{"formula": "rhombohedral perovskite LaGaO₃", "xc": "DFT (r2SCAN)", "Vzz(La) [×10²¹ V/m²]": 8.48, "electric field gradient asymmetry η at the lanthanum nucleus": 0.00, "magnitude of CQ(La) [MHz]": 42.3, "highest nuclear quadrupole resonance frequency of lanthanum [MHz]": 9.06, "Vzz(Ga) [×10²¹ V/m²]": 0.67, "electric field gradient asymmetry η at the gallium nucleus": 0.00}